First-principles data

Formula & Symmetry & Functional & Volume of the unit cell [Å³] & Number of atoms in the cell \\
\hline
InGa$_{2}$AlP$_{4}$ & No. 6 & GFN1-xTB (tight binding) & 183.2 & 8 \\